Calculations on Ag5Al2 (P-1, No. 2) with r²SCAN yield an optical absorption per unit volume of a small spherical particle in water between 400 and 700 nm of 19 μm²/μm³ and an optical absorption per unit volume of a small spherical particle in water between 700 and 1350 nm of 2.9 μm²/μm³. With r²SCAN, we obtain for In8Hf2O15 (C2/c) (wavelength: 633, thickness: 10) a smallest eigenvalue of the plasma frequency tensor of 2.49 eV, a ratio of the second-largest to the largest principal plasma energy of 0.93, an optical transmission window width above the lowest-energy plasmon of 0.00 eV, an optical reflectivity at a wavelength of 633 nm of 4 %, a Q_LSP (−ε′/ε″) at 633 nm of 0.00 and a lightness in CIE L*a*b* colour space of 28. With r²SCAN, we obtain for Na6ZnS4 (P63mc) a cell volume per atom of 21.4 Å³/atom. Calculations on Ba2CaAg3Bi4 (P-4m2, No. 115) with r2SCAN+rVV10 yield a density of electronic states at ε_F of 0.13 per eV per atom. Calculations on RaReF6 (R-3m, No. 166) with r²SCAN yield a total magnetic moment per atom of 0.38 μ_B/atom. With r²SCAN, we obtain for glassy Si0.75Al0.25O1.738N0.091 (remark: a learned potential made the glass) a static dielectric constant of 4.835. With r2SCAN+U, we obtain for Li2NiRh2O6 (C2/m) a cell volume per atom of 10.0 Å³/atom. Calculations on tantalum substituting for yttrium (Ta_Y) in YScPt2 (P2_1/m, No. 11) (1/8 substitution) with HISS yield a density of states N(E) averaged over approximately E_F ± 0.4 eV of 0.367 states/eV per atom. With r²SCAN, we obtain for RbHg2F8 (P-1, No. 2) a largest local spin moment inside an integration sphere of 0.16 μB. Calculations on Y3Ag3SnS8 (R-3m) with r2SCAN shifted to the HSE06 gap yield a theoretical onset energy in excess of the band gap E_g of 0.79 eV, an absorption threshold for vertical transitions at α = 10 μm⁻¹ of 3.47 eV, an optical absorption coefficient for vertical transitions at a wavelength of 589 nm of 1.7 per μm and a η_max of an ideal 0.5 μm thick solar cell (direct transitions only) of 12.3 %. With r²SCAN, we obtain for Mg3BN3 (P4/mmm) a band-gap shift per unit pressure of -2.1 meV/GPa, a theoretical dE_g/d ln V of 0.26 eV, a theoretical rate of change of the minimum vertical gap with the natural logarithm of volume of 0.52 eV and a hydrostatic bulk modulus of 124 GPa. With rev-vdW-DF2, we obtain for HfV2SSe5 (P3m1, No. 156) an enthalpy of formation of -0.91 eV/atom. Calculations on the (20-21) surface of SrMn2Sb2 (P-3m1) (ending in half a plane of Sr over Mn, from the bulk band edges) with r2SCAN+rVV10 yield a valence band maximum below the vacuum level of 3.28 eV. Calculations on Zr3Te (Pm-3m) with GGA-PBEsol yield a lowest zone-center optical phonon frequency (negative if imaginary) of 147.5 cm⁻¹. With r²SCAN, we obtain for Cr3Rh4Si (I4/mmm) a N_3d(E_F) of Cr in states/(eV·Cr atom) of 0.86, a N_4d(E_F) of Rh in states/(eV·Rh atom) of 0.53 and a N_3p(E_F) of Si in states/(eV·Si atom) of 0.19. With r²SCAN, we obtain for Mg9InAl2 (P4/mmm, No. 123) a CIELAB lightness of 93, a CIELAB a* (+ red, − green) of -1, a CIELAB b* of -1 and a CIELAB chroma of 1.